ordered Hf0.5Zr0.5Se3 in P-1, no. 2 | r2SCAN+D3(BJ) | volume of the conventional unit cell: 380.3 Å³ | number of atoms in the cell: 16
TaNbN2 in Pmmn, no. 59 | PET-MAD-S 1.6 (machine-learned potential) | volume of the unit cell: 85.59 Å³ | number of formula units Z: 2 | volume per atom: 10.70 Å³
TlSrF3 in Pm-3m, no. 221 | HSE06 (remark: doubtful: two programs disagree under PBEsol) | conventional cell volume (5 atoms): 107.1 Å³
V14Mo14PoO76 in R3, no. 146 | r2SCAN+rVV10 | volume of the unit cell (hexagonal axes, Z = 3): 4416 Å³
HfCo2Al in P4/mmm, no. 123 | PBEsol | unit-cell volume: 211.2 Å³ | number of atoms in the cell: 16
zinc-blende Sn0.5Ge0.5 | PBE | unit cell volume (8 atoms): 240.0 Å³
Au2HgGeS4 in Pmn2_1, no. 31 | PBEsol | unit cell volume: 356.7 Å³ | number of atoms in the cell: 16 | volume per atom: 22.30 Å³
TiFeRhGa in F-43m, no. 216 | revTPSS | volume of the unit cell: 205.9 Å³ | number of atoms in the cell: 16
Y3Pd2Hg4 in C2/m, no. 12 | PET-OMAD-S (machine-learned potential) | cell volume V (18 atoms): 388.7 Å³
Ti4Pd in I4/mmm, no. 139 | MACE-MPA-0 (machine-learned potential) | unit cell volume (10 atoms): 164.9 Å³
Ba2SnTcO6 in P4/mmm | HSE06 | unit cell volume (30 atoms): 404.7 Å³
ordered Pd3Ga0.5Al0.5 in Cmmm, no. 65 | r2SCAN | unit-cell volume (16 atoms): 234.7 Å³
Sc4RhCd in F-43m | r2SCAN | unit cell volume: 2060 Å³ | number of atoms in the cell: 96
YbCu2Si2 in I4/mmm, no. 139 | r2SCAN | cell volume V: 155.0 Å³ | number of formula units Z: 2
AgHSe in Cc, no. 9 | optB88-vdW | cell volume: 231.8 Å³ | number of formula units Z: 4
SnGe4Pb in P2_1, no. 4 | MACE-MPA-0 (machine-learned potential) | volume of the conventional unit cell (Z = 2): 335.2 Å³